Al2O2ClF (Pmmn) by r2SCAN+rVV10 -> crystal density 3.22 g/cm^3, energy relative to competing phases 71 meV/atom, atomization energy per atom 5.65 eV per atom
In8RhY2 (P4/mmm, No. 123) by r2SCAN -> crystal density 7.73 g/cm^3, energy relative to competing phases -2 meV/atom, atomization energy per atom 3.53 eV per atom, density of states at the Fermi level 0.36 per eV per atom
OsIrO4 (I41md, No. 109) by r2SCAN -> crystal density 11.61 g/cm^3, atomization energy per atom 5.46 eV per atom, density of states at the Fermi level 0.353 per eV per atom
Nb2YLaO8 (C2, No. 5) by PBEsol -> crystal density 5.854 g/cm^3, ⟨d_NN⟩ 1.963 angstrom, a-axis lattice constant 7.112 angstrom, b 11.15 angstrom, lattice constant c 5.107 angstrom, lattice angle β of the conventional cell 130.6 degrees
Nb3ZnNaO9 (Cc, No. 9) by r2SCAN -> crystal density 4.98 g/cm^3, energy relative to competing phases 37 meV/atom, atomization energy per atom 6.03 eV per atom
YbB2C2 (P4/mbm, No. 127) by r2SCAN -> crystal density 7.16 g/cm^3, energy relative to competing phases 6 meV/atom, atomization energy per atom 6.43 eV per atom, density of states at the Fermi level 0.72 per eV per atom
Na3WO3N (Pmn21) by r2SCAN+rVV10 -> crystal density 4.22 g/cm^3, energy relative to competing phases 15 meV/atom, atomization energy per atom 4.93 eV per atom
Sn2CuAg (Pmm2, No. 25) by PBEsol -> crystal density 8.108 g/cm^3, ⟨d_NN⟩ 2.733 angstrom, a-axis lattice constant 3.188 angstrom, b 4.228 angstrom, lattice constant c 6.214 angstrom, mean Sn-site bond distance (CN = 12) 3.169 angstrom
TlOF (C2/c) by r2SCAN -> crystal density 9.30 g/cm^3, atomization energy per atom 3.29 eV per atom [expt.: TlOF (cubic, I213): density = 9.9 g/cm³]
Mg5S4Se (R3m) by PBEsol -> crystal density 2.352 g/cm^3, ⟨d_NN⟩ 2.456 angstrom, a-axis lattice constant 4.045 angstrom, lattice constant c 49.14 angstrom, mean Mg-site bond distance (CN = 4) 2.471 angstrom
VFeO3 (Pnma, No. 62) by r2SCAN -> crystal density 4.75 g/cm^3, energy relative to competing phases 40 meV/atom, atomization energy per atom 5.72 eV per atom
RuMoGe (Pnma, No. 62) by r2SCAN -> crystal density 10.08 g/cm^3, energy relative to competing phases 121 meV/atom, atomization energy per atom 5.35 eV per atom, density of states at the Fermi level 0.61 per eV per atom
OsTc2Ta2Zr (P-3m1, No. 164) by r2SCAN -> crystal density 14.14 g/cm^3, energy relative to competing phases 31 meV/atom, atomization energy per atom 7.60 eV per atom, density of states at the Fermi level 0.21 per eV per atom
Os2Sr3O9 (R-3m, No. 166) by r2SCAN -> crystal density 7.43 g/cm^3, energy relative to competing phases -3 meV/atom, atomization energy per atom 5.50 eV per atom, density of states at the Fermi level 0.42 per eV per atom
Al3Li2O4N (R-3m, No. 166) by r2SCAN -> crystal density 3.56 g/cm^3, energy relative to competing phases 37 meV/atom, atomization energy per atom 5.67 eV per atom
Rh2OsTc2 (R3m, No. 160) by r2SCAN -> crystal density 14.10 g/cm^3, atomization energy per atom 6.39 eV per atom, density of states at the Fermi level 0.98 per eV per atom